Computed values

crystal	space group	functional	result
Gd3Ge13Os4	No. 223	DFT (r2SCAN)	nearest neighbours (Os–Ge) 2.49 Å; nearest neighbours (Ge–Ge) 2.61 Å; nearest neighbours (Gd–Os) 3.20 Å
IPZn2	No. 122	r2SCAN+rVV10	nearest neighbours (Zn–P) 2.28 Å; nearest neighbours (Zn–I) 2.87 Å
EuAg2SnS4	I222	DFT (r2SCAN)	nearest neighbours (Sn–S) 2.40 Å; nearest neighbours (Ag–S) 2.49 Å; nearest neighbours (Eu–S) 3.15 Å
Fe2La2NSi2	No. 12	DFT (r2SCAN)	nearest neighbours (Fe–N) 1.82 Å; nearest neighbours (Fe–Si) 2.35 Å; nearest neighbours (La–N) 2.69 Å
YMgInS4	Imma	DFT (r2SCAN)	nearest neighbours (In–S) 2.48 Å; nearest neighbours (Mg–S) 2.62 Å; nearest neighbours (Y–S) 2.71 Å
GdRh	No. 221	DFT (r2SCAN)	nearest neighbours (Gd–Rh) 2.99 Å
AlScZr2	No. 63	DFT (r2SCAN)	nearest neighbours (Zr–Zr) 2.98 Å; nearest neighbours (Sc–Zr) 3.01 Å; nearest neighbours (Zr–Al) 3.06 Å
AsBBaRh3	No. 63	DFT (r2SCAN)	nearest neighbours (Rh–B) 2.03 Å; nearest neighbours (Rh–As) 2.44 Å; nearest neighbours (Ba–Rh) 2.99 Å
AST zeolite SiO2	Fm-3m	DFT (r2SCAN)	nearest neighbours (Si–O) 1.59 Å
CoCrO6Sb	No. 102	r2SCAN+U	nearest neighbours (Co–O) 1.91 Å; nearest neighbours (Cr–O) 1.91 Å; nearest neighbours (Sb–O) 1.97 Å
PaRuRh2H	P4/mmm	DFT (r2SCAN)	nearest neighbours (Rh–H) 2.01 Å; nearest neighbours (Ru–H) 2.07 Å; nearest neighbours (Pa–Ru) 2.84 Å
IrTa6W5	No. 71	DFT (r2SCAN)	nearest neighbours (Ta–W) 2.77 Å; nearest neighbours (Ta–Ir) 2.79 Å
Ca2PdIn8	P4/mmm	DFT (r2SCAN)	nearest neighbours (Pd–In) 2.80 Å; nearest neighbours (In–In) 3.03 Å; nearest neighbours (Ca–In) 3.25 Å
Ba4Ir3O10	No. 14	DFT (r2SCAN)	nearest neighbours (Ir–O) 1.94 Å; nearest neighbours (Ba–O) 2.60 Å
AuCl6CuTl2	No. 139	r2SCAN+rVV10	nearest neighbours (Cu–Cl) 2.20 Å; nearest neighbours (Au–Cl) 2.36 Å; nearest neighbours (Tl–Cl) 3.48 Å
AlGaSrZn2	No. 107	DFT (r2SCAN)	nearest neighbours (Ga–Al) 2.59 Å; nearest neighbours (Zn–Ga) 2.59 Å; nearest neighbours (Sr–Ga) 3.33 Å
F8Ge2Sn	No. 12	r2SCAN+rVV10	nearest neighbours (Ge–F) 1.84 Å; nearest neighbours (Sn–F) 1.97 Å
AlCl6Cr	No. 5	r2SCAN+U+rVV10	nearest neighbours (Al–Cl) 2.32 Å; nearest neighbours (Cr–Cl) 2.35 Å
AgBi2Ca	No. 129	r2SCAN+rVV10	nearest neighbours (Ag–Bi) 2.94 Å; nearest neighbours (Bi–Bi) 3.25 Å; nearest neighbours (Ca–Bi) 3.31 Å
K3PaPu2Se6	No. 12	r2SCAN+rVV10	nearest neighbours (Pa–Se) 2.89 Å; nearest neighbours (Pu–Se) 2.97 Å; nearest neighbours (K–Se) 3.27 Å
FO3V2	No. 38	r2SCAN+U	nearest neighbours (V–O) 1.76 Å; nearest neighbours (V–F) 2.03 Å
TlFe2Br8	C2/m	r2SCAN+U+rVV10	nearest neighbours (Fe–Br) 2.30 Å; nearest neighbours (Tl–Br) 2.92 Å
AlSi3Y2	No. 69	DFT (r2SCAN)	nearest neighbours (Si–Si) 2.35 Å; nearest neighbours (Al–Si) 2.39 Å; nearest neighbours (Y–Si) 3.07 Å
Ba12SrAu7	R-3	DFT (r2SCAN)	nearest neighbours (Ba–Au) 3.23 Å; nearest neighbours (Sr–Au) 3.30 Å